At the WC level, LaNiCuSi (P6_3mc, no. 186) shows a conventional cell volume of 141.7 Å³ and a number of formula units Z of 2.

At the r²SCAN level, stannite Cu2ZnSiTe4 (I-42m, no. 121) shows a conventional cell volume (16 atoms) of 425.1 Å³.

At the PBEsol level, MgAuAs (P6_3mc, no. 186) shows a conventional cell volume (Z = 2) of 115.1 Å³ and a volume per atom of 19.18 Å³.

At the r²SCAN level, HgCd5O6 (C2/m, no. 12) shows a conventional cell volume of 318.0 Å³ and a number of atoms in the cell of 24.